According to r²SCAN+rVV10 with HSE06 band edges, Sn at the Bi position in orthorhombic Bi3GaS6 in Cmc2_1, no. 36 (8b site (0.19, 0.4, 0.07)) has an E_ZPL (electron capture, initial charge 0) of 1.14 eV, a lattice relaxation energy for electron capture by the 0 charge state of 0.37 eV, a mean phonon energy E_ph for capture of an electron by the 0 charge state of 27 meV, a lower bound on the Huang–Rhys factor S for electron capture in charge state 0 of 13.6, a classical energy barrier to non-radiative electron capture by the defect in charge state 0 of 0.41 eV and a PL band maximum ħω_max for radiative capture of a CBM electron in charge state 0 of 0.77 eV.
At the HSE06 level, YScO3 in R3c shows a computed energy gap of 6.27 eV. In experiments on YScO3 (amorphous), the band gap is 6.0 eV (film).
According to r²SCAN+rVV10, triclinic C15H12CoN6O3 in P-1, no. 2 has a V/N of 10.8 A^3/atom.
At the r²SCAN level, hexagonal SrPt3Cu2 in P6/mmm, no. 191 shows a mean atoms-in-molecules (AIM) charge on Sr of 1.47 e, a mean atoms-in-molecules (AIM) charge on Pt of -0.62 e and a mean atoms-in-molecules (AIM) charge on Cu of 0.20 e.
At the r²SCAN level, Li2EuGeS4 in I-42m shows a V/N of 20.6 A^3/atom.
According to GGA-PBEsol, tetragonal AgBiF4(101) surface in P4/mmm, no. 123 (6.5 Å thin film) has a surface ionization potential of 6.16 eV.
At the r²SCAN+U shifted to the HSE06 gap level, triclinic Sr2ZnNi2(PO4)4 in P1, no. 1 shows a zero-frequency electronic refractive index of 2.07, an ε_∞ of 4.30, an index of refraction at 589 nm of 1.63, a zero-frequency electronic birefringence Δn(0) of 0.380, a birefringence value (Δn) at λ = 589 nm of 0.395 and a direct absorption onset at α = 1 μm⁻¹ of 1.45 eV.
At the HSE06 level, Ag2NiV2Te6 in P-1 shows a computed energy gap of 0.00 eV.
At the r²SCAN+U level, trigonal Sr3Fe2GaO9 in P-3m1, no. 164 shows a number of electrons in occupied 3d states per Fe atom of 5.6, a Fe 3d-band center vs. E_F (occupied states) of -5.78 eV, a number of electrons in occupied 4s states per Ga atom of 0.4, a Ga 4s-band center vs. E_F (occupied states) of -6.73 eV, a number of electrons in occupied 4p states per Ga atom of 0.7 and a Ga 4p-band center vs. E_F (occupied states) of -4.24 eV.
According to r²SCAN with HSE06 band edges, Sn at the Bi position in tetragonal Ag3BiO3 in I4_1, no. 80 (8b site (0.1, 0.78, 0.63)) has a zero-phonon line (ZPL) for hole capture at q = -1 of 1.42 eV, a d_FC (hole capture, initial charge state -1) of 0.48 eV, an average phonon energy ⟨ħω⟩ for hole trapping at a defect of charge -1 of 30 meV, a lower limit of the Huang-Rhys parameter for hole capture at q = -1 of 16.0, a classical activation energy for non-radiative capture of a hole by the defect with charge -1 of 0.47 eV and a vertical emission energy for radiative hole capture by the -1 state of 0.94 eV.
According to r²SCAN, MnCu2Zn8 in P-1 has a Mn-site V_zz of 1.34 ×10²¹ V/m², a manganese electric field gradient (EFG) asymmetry parameter of 0.39, a magnitude of C_Q(Mn) of 10.7 MHz, a highest pure quadrupole resonance frequency of manganese of 3.12 MHz, a Cu-site V_zz of -1.17 ×10²¹ V/m² and a copper electric field gradient (EFG) asymmetry parameter of 0.34.
According to HSE06, Eu at the Bi position in monoclinic AcBi3S6 in P2_1/m, no. 11 (Wyck. 2e, frac. coords [0.81, 0.25, 0.52]) has a charge-state transition level (0/−) referenced to the VBM of 0.91 eV and a charge-state transition level (0/−) under the CBM of 1.13 eV.
According to r²SCAN, PdAu3In3Sn3 in P3m1 has a number of electrons in occupied 4d states per Pd atom of 9.3, a Pd 4d-band center vs. E_F (occupied states) of -3.52 eV, a number of electrons in occupied 5d states per Au atom of 9.6, an Au 5d-band center vs. E_F (occupied states) of -5.27 eV, a number of electrons in occupied 5s states per In atom of 1.2 and an In 5s-band center vs. E_F (occupied states) of -5.59 eV.
At the r²SCAN+rVV10 level, FeOs2O8 in P-3 shows a V/N of 14.6 A^3/atom.
According to r²SCAN, LaCo4Ge6 in I-42m has a V/N of 15.6 A^3/atom.
At the r²SCAN level, tetragonal Sr2NiAsN in P4/mmm, no. 123 shows a D(E_F) of 0.34 per eV per atom.